{"formula": "Sc₇InO₁₂", "sg": "No. 6", "xc": "PBEsol", "ε∞ (isotropic average)": 5.631, "n_avg (long-wavelength limit, mean over directions)": 2.373}
{"formula": "CaZn₂F₆", "sg": "No. 12", "xc": "r2SCAN", "largest ωLO among the polar modes [cm-1]": 523}
{"formula": "Rb₃Lu(AsO₄)₂", "sg": "No. 164", "xc": "HSE06", "calculated band gap [eV]": 5.64}
{"formula": "In2GaAl2P5", "sg": "R3m", "xc": "PET-MAD-S 1.6 (machine-learned potential)", "lowest q = 0 optical phonon frequency ν_opt (minus sign if imaginary) [cm-1]": 44.06, "lattice thermal conductivity (κxx + κyy + κzz)/3 at 300 K [W/m-K]": 31.27, "in-plane (⊥ c) lattice thermal conductivity at 300 K [W/m-K]": 38.28, "lattice thermal conductivity in the c direction at 300 K [W/m-K]": 17.26, "average lattice thermal conductivity of the isotopically pure crystal at 300 K [W/m-K]": 31.59}
{"formula": "LiC2O2", "sg": "C2/m", "xc": "r2SCAN", "formation enthalpy [eV/atom]": -1.12}
{"formula": "Au4InPd7", "sg": "P-43m", "xc": "HSE06", "remark": "doubtful: the cell and its end members may not have kept one structure", "ΔH_mix relative to AuIn₂ (Fm3̄m) and AuPd₂ (Fm3̄m) [meV atom⁻¹]": -162.9}
{"formula": "Cu₂CdSiSe₃S", "sg": "No. 8", "case": "conduction electrons", "xc": "HSE06 + SOC", "Seebeck coefficient at 600 K and a carrier concentration of 1e+18 cm⁻³ [μV K⁻¹]": -352, "Seebeck coefficient at 600 K and a carrier concentration of 1e+19 cm⁻³ [μV K⁻¹]": -169, "Seebeck coefficient at 600 K and a carrier concentration of 1e+20 cm⁻³ [μV K⁻¹]": -56}
{"formula": "Sr2La6Cu3IrO16", "sg": "C2/m", "xc": "r2SCAN", "hull distance [meV atom⁻¹]": 38, "atomization energy per atom [eV/atom]": 5.94, "volumetric mass density [g/cm^3]": 7.11, "formation energy E_f calculated with spin–orbit coupling (SOC) [eV/atom]": -2.677}